First-principles data

r2SCAN+rVV10 gives 25.6Al2O3·40ZnO·18.4P2O5·16B2O3 glass (remark: a learned potential made the glass) an isochoric specific heat capacity from harmonic phonons at 500 K of 0.866 J/g·K and an isochoric specific heat capacity from harmonic phonons at 600 K of 0.918 J/g·K.

r2SCAN gives CaPdSi2 (Cmcm) an unsigned quadrupole coupling constant (QCC) of Pd of 92.2 MHz and a highest zero-field quadrupole resonance frequency of the Pd nuclei of 27.2 MHz.

r2SCAN+rVV10 gives C22H22CoN8O6S2 (P-1) an unsigned quadrupole coupling constant (QCC) of S of 1.61 MHz and a highest zero-field quadrupole resonance frequency of the S nuclei of 0.883 MHz.

HSE06 predicts that Sc3GeSe2 (Immm) (uniaxial strain ε = -1.5% along [100]) has a calculated band gap of 0.00 eV.

r2SCAN+rVV10 gives NaBiSnCl6 (P-31c) an electron occupation of the 6s subshell per bismuth atom of 2.0, a mean energy of the filled bismuth 6s states measured from the valence band edge of -9.86 eV, an electron occupation of the 6p subshell per bismuth atom of 1.8, an electron occupation of the 5s subshell per tin atom of 1.9, a mean energy of the filled tin 5s states measured from the valence band edge of -4.77 eV and an electron occupation of the 5p subshell per tin atom of 1.3.

r2SCAN gives the 155Gd Mössbauer spectrum of gadolinium nickel borocarbide (I4/mmm) a Gd isomer shift relative to the SmPd3 source of 0.56 mm/s, a signed quadrupole coupling constant (QCC) of Gd of 6.30 mm/s, a main component Vzz of the EFG tensor at Gd of 14.3 ×10²¹ V/m² and an electric field gradient asymmetry η at the gadolinium nucleus of 0.00.

r2SCAN with HSE06 band edges predicts that v_{Al} in yttrium aluminium monoclinic (P21/c) (4e (0.22, 0.18, 0.63), under optimal growth conditions for forming this defect) (remark: further charges may be stable) has a formation energy (charge -3, Fermi level at VBM) of 12.10 eV.

r2SCAN with spin–orbit coupling gives ordered K1.5Na0.5TeO4 (P-3m1) a VB spin splitting of 0.00 meV, a linear-in-k valence-band spin-splitting parameter of 0.00 eV Å, a conduction-band spin splitting of 0.00 meV and a k-linear conduction-band spin-splitting coefficient of 0.00 eV Å.

r2SCAN predicts that Y8RhZn2 (C2/m) has an elastic stiffness C11 of 86.1 GPa, an elastic stiffness C12 of 36.0 GPa, an elastic stiffness C13 of 42.8 GPa, an elastic stiffness C22 of 79.0 GPa, an elastic stiffness C23 of 37.0 GPa and an elastic stiffness C33 of 86.8 GPa.

PBEsol+DMFT predicts that FeRh2In (R-3m) (remark: not the ground state) has a largest lasting magnetic moment of any d shell in the paramagnetic regime of 3.051 μ_B and a largest equal-time local magnetic moment of any d shell of 3.163 μ_B.

mBEEF predicts that Cu3Au-type Mn3Ge (+1% equibiaxial strain in (001)) has a volume of 12.2 A^3/atom.

r2SCAN+rVV10 gives 1L MoSi2N4 on a Nb(110) electrode a Wad (unrelaxed) of 0.483 J/m², a contact work function of 4.66 eV and a change in E_vac after adding the 2D layer of -1.07 eV.